formula  space group  theory  valence spin splitting [meV]  valence spin splitting coefficient α [eV Å]  conduction spin splitting [meV]  conduction spin splitting coefficient α [eV Å]
hexagonal LaRbSe₂  P6₃/mmc, no. 194  r2SCAN with spin–orbit coupling  0.00  0.00  0.00  0.00
monoclinic CePbRb₂S₄  P2/m, no. 10  r2SCAN with spin–orbit coupling  0.00  0.00  0.00  0.00
triclinic C₁₂H₈Ag₃N₃O₇  P1̄, no. 2  r2SCAN with spin–orbit coupling  0.00  0.00  0.00  0.00
monoclinic ThCe₂Ca₃P₆  C2/m, no. 12  r2SCAN with spin–orbit coupling  0.00  0.00  0.00  0.00